GdFClI [R3m, #160]; HSE06+D3(BJ); wavenumber of the lowest-lying optical phonon at the Brillouin zone centre (negative if imaginary) 84.26 cm^-1
BaLa2HfO6 [R3]; PBEsol; wavenumber of the lowest-lying optical phonon at the Brillouin zone centre (negative if imaginary) 82.13 cm^-1; average electronic part of the relative permittivity 4.431; isotropically averaged refractive index n(λ → ∞) 2.105; double refraction (ne − no) -0.067
AgGaTe₂O₈ [C2/m, #12]; r2SCAN; wavenumber of the lowest-lying optical phonon at the Brillouin zone centre (negative if imaginary) 57.54 cm^-1
Li₂BeZnSb₂ [P4̄m2, #115]; SOGGA; wavenumber of the lowest-lying optical phonon at the Brillouin zone centre (negative if imaginary) 54.05 cm^-1
MgPt3O8 [R-3m]; HSE06+D3(BJ); wavenumber of the lowest-lying optical phonon at the Brillouin zone centre (negative if imaginary) 113.8 cm^-1
HfZr₂N [C2, #5], +0.5% uniaxial strain along [100]; r2SCAN; wavenumber of the lowest-lying optical phonon at the Brillouin zone centre (negative if imaginary) 91.03 cm^-1
ordered In₀.₂₅Ga₀.₂₅Al₀.₅P₀.₅Sb₀.₅ [P2, #3]; HSE06; wavenumber of the lowest-lying optical phonon at the Brillouin zone centre (negative if imaginary) 62.13 cm^-1
HfPb₂ [Cmcm, #63]; MACE-MPA-0 (machine-learned potential); wavenumber of the lowest-lying optical phonon at the Brillouin zone centre (negative if imaginary) 30.35 cm^-1
ZrTiPtS₆ [P3m1, #156]; r2SCAN+D3(BJ); wavenumber of the lowest-lying optical phonon at the Brillouin zone centre (negative if imaginary) 27.53 cm^-1
ZnAu3 [Pm-3m]; LDA; wavenumber of the lowest-lying optical phonon at the Brillouin zone centre (negative if imaginary) 71.38 cm^-1
barium aluminum tantalate [P4/mmm, #123]; SevenNet-0 (machine-learned potential); wavenumber of the lowest-lying optical phonon at the Brillouin zone centre (negative if imaginary) 91.94 cm^-1
Y2RuCo3 [R-3m], on the lattice of Sc2RuCo3; HSE06 (remark: doubtful); wavenumber of the lowest-lying optical phonon at the Brillouin zone centre (negative if imaginary) 146.6 cm^-1
ordered CdS₀.₂₅Se₀.₂₅Te₀.₅ [R3m, #160], +0.5% biaxial strain in the (0001) plane; PBEsol; wavenumber of the lowest-lying optical phonon at the Brillouin zone centre (negative if imaginary) 23.72 cm^-1
ZrGeO4 [I41/a], +1.5% biaxial strain in the (001) plane; PBEsol; wavenumber of the lowest-lying optical phonon at the Brillouin zone centre (negative if imaginary) 160.3 cm^-1
Ba₂Cu [P3̄m1, #164]; r2SCAN; wavenumber of the lowest-lying optical phonon at the Brillouin zone centre (negative if imaginary) 50.44 cm^-1; phonon-induced electrical resistivity parallel to the basal plane at room temperature 50.19 uOhm cm; phonon-limited resistivity along the c axis at room temperature 45.73 uOhm cm; EPC constant λ 0.395; electron MFP at room temperature 5.456 nm
Ag4Al3 [Immm], +2% biaxial strain in the (001) plane; r2SCAN; wavenumber of the lowest-lying optical phonon at the Brillouin zone centre (negative if imaginary) 48.16 cm^-1
In₄BiSb₃ [I4mm, #107], at 0.5 GPa; MACE-MPA-0 (machine-learned potential); wavenumber of the lowest-lying optical phonon at the Brillouin zone centre (negative if imaginary) 32.88 cm^-1
Hf₂ZrTi₃N₆ [C2/m, #12], +1.6% uniaxial strain along [100], other dimensions held; PET-MAD-S 1.6 (machine-learned potential); wavenumber of the lowest-lying optical phonon at the Brillouin zone centre (negative if imaginary) 102.9 cm^-1
NaBa2TaO5 [Immm]; PBEsol; wavenumber of the lowest-lying optical phonon at the Brillouin zone centre (negative if imaginary) -112.6 cm^-1; average electronic part of the relative permittivity 4.186; isotropically averaged refractive index n(λ → ∞) 2.046
ordered CuZn₀.₅Cd₀.₅VO₄ [C2/m, #12], +4.5% biaxial strain in the (001) plane, other dimensions held; PBEsol; wavenumber of the lowest-lying optical phonon at the Brillouin zone centre (negative if imaginary) -39.73 cm^-1
ordered Mg₂.₅Cd₀.₅Pt₂Au [I4/mmm, #139]; PBEsol; wavenumber of the lowest-lying optical phonon at the Brillouin zone centre (negative if imaginary) 61.08 cm^-1
alpha-CF4 [C2/c], at 2 GPa; r2SCAN+D3(BJ); wavenumber of the lowest-lying optical phonon at the Brillouin zone centre (negative if imaginary) 58.42 cm^-1
InGa₆P₄Sb₃ [Cm, #8], on the lattice of InGa6As4Sb3; PBEsol; wavenumber of the lowest-lying optical phonon at the Brillouin zone centre (negative if imaginary) 39.64 cm^-1
ordered Sn₀.₈₇₅Ge₀.₁₂₅ [Cm, #8], at 4 GPa; r2SCAN; wavenumber of the lowest-lying optical phonon at the Brillouin zone centre (negative if imaginary) 22.25 cm^-1